SrEr2O4 [Pnma, #62] | r2SCAN meta-GGA | total (electronic + ionic) dielectric constant: 17
CePtSb [F-43m, #216] | HSE06 hybrid DFT | calculated minimum vertical gap between the valence and conduction bands: 1.03 eV
Ni4Zn2Si [P4/mmm] | r2SCAN meta-GGA | volume: 12 Å³/atom
Ca2MgP2 [Cmc21] | r2SCAN meta-GGA | distance to the convex hull: 0.0 meV atom⁻¹ | E_coh: 3.78 eV atom⁻¹ | crystallographic density D_x: 2.35 g cm⁻³
Rb2PuSnTe4 [P2/m, #10] | r2SCAN+rVV10 | electronic density of states N(E_F) with SO coupling: 0.64 per eV per atom
SrNi4O8 [R-3m, #166], start: r²SCAN | spin-polarised G0W0@r2SCAN (with r2SCAN+U's spin-orbit coupling added) | exchange splitting of the conduction band edge from G0W0 on top of r2SCAN including spin-orbit coupling: 0.00 eV | position of the lowest empty d state relative to the CBM from r²SCAN-based G₀W₀ with spin-orbit coupling: 0.00 eV
Ge (111)–Hf5Sn3 interface | r2SCAN with HSE06 band edges (remark: this method failed its lab check) | E_c − E_F at the interface: 0.44 eV | E_F − E_v at the interface: 0.22 eV
Nb11Ru [Immm, #71] | r2SCAN meta-GGA | bare intraband plasma frequency ħω_p: 6.44 eV | minimum unscreened plasma energy over polarizations: 5.84 eV | lowest plasmon frequency: 10.76 eV | localized surface plasmon resonance quality factor −ε_1/ε_2 at 633 nm: 0.20 | total solar absorptance of an opaque surface: 31 % | luminous transmittance of a 10 nm thick film: 17 %
ZnFeF4 [Cmmm, #65] | r2SCAN+U | mean Fe spin magnetic moment including the spin polarization it induces: 4 μ_B
Mg4ZnSTe2Se2 [P1, #1] | r2SCAN meta-GGA | heat of formation: -1.2 eV atom⁻¹
Ni9Sn2S2 [I-4m2, #119] | r2SCAN meta-GGA | calculated E_g: 0.0 eV
LaPtSi [I41md] | r2SCAN meta-GGA | 3p orbital population per Si atom (occupied states): 2.9 | Si 3p-band center vs. E_F (occupied states): -2.79 eV